{"formula": "Ni3Ir intermetallic", "sg": "C2/m, #12", "xc": "r²SCAN", "plasma frequency [eV]": 5.42, "vF,rms [×10⁵ m/s]": 3.62, "interconnect figure of merit ρλ [×10⁻¹⁶ Ω m²]": 7.08, "ωp,min [eV]": 3.78, "ħω_p (max) [eV]": 6.50, "best-axis ρλ [×10⁻¹⁶ Ω m²]": 5.17}